Calculated properties

zinc-blende CoN
functional: r2SCAN meta-GGA
total magnetic moment per formula unit: 0.00 Bohr magnetons

YGaSeO6 in P312
functional: r2SCAN meta-GGA
total spin moment per formula unit: 0.00 μB

barium monoferrite (BaFe2S4)
functional: r2SCAN+rVV10
total magnetic moment: 0.00 μB per formula unit

RbAg3Te2 in P-1
functional: r2SCAN+rVV10
total magnetic moment per formula unit: 0.00 Bohr magnetons

CuFe2VS4 in Fmm2
functional: r2SCAN+rVV10
magnetic moment per formula unit: 0.00 μB

Rb2K4Mn2O5 in P42/mnm
functional: PBE+U
net magnetic moment: 0.00 μB/formula unit

MgGa2SnN4 in I-42m
functional: r2SCANh
net moment per formula unit: 0.00 μB

HfAu2 in I4/mmm
functional: DFT (PBEsol)
total magnetic moment per formula unit: 0.00 μB